Calculated properties

Crystal & Symmetry & Functional & Phonon contribution to the entropy (T = 50 K) [J/(mol K)] & Phonon contribution to the entropy (T = 100 K) [J/(mol K)] & Phonon contribution to the entropy (T = 200 K) [J/(mol K)] & Phonon contribution to the entropy (T = 298 K) [J/(mol K)] & Phonon contribution to the entropy (T = 600 K) [J/(mol K)] & Phonon contribution to the entropy (T = 1000 K) [J/(mol K)] \\
\hline
Cs2N3Br & P4/mbm & r2SCAN+rVV10 & 51.0 & 111.0 & 185.4 & 232.8 & 322.8 & 393.6 \\
NdCsP4O12 & P2_1 & r2SCAN & 47 & 117 & 245 & 349 & 587 & 792 \\
OsNdSi3 & I4mm & r2SCAN & 12.5 & 45.0 & 103.0 & 145.5 & 227.5 & 290.5 \\
AlInBaTe4 & P4/nbm & r2SCAN+rVV10 & 63.7 & 141.4 & 244.3 & 310.1 & 429.8 & 518.0 \\
SnMg2SiN4 & I-42m & r2SCAN & 4.0 & 20.0 & 64.0 & 108.8 & 219.2 & 314.4 \\
BaCaC2O6 & P2_1/m & r2SCAN & 19 & 63 & 142 & 202 & 331 & 444 \\
ZnBa2S3 & Pnma & r2SCAN+rVV10 & 25.8 & 77.4 & 158.4 & 213.0 & 314.4 & 390.0 \\
MoSmO4F & P2_1/c & r2SCAN & 14.0 & 45.5 & 108.5 & 157.5 & 261.8 & 346.5 \\